Calculated properties

crystal & space group & functional & result \\
\hline
monoclinic CaCuMg & P2$_1$/c, no. 14 & PET-MAD-S 1.6 (machine-learned potential) & volume of the unit cell 276.1 Å³; number of formula units Z 4 \\
orthorhombic CuKLa$_2$Se$_4$ & Cmcm, no. 63 & r2SCAN+rVV10 & volume of the unit cell 907.5 Å³; number of atoms in the cell 32 \\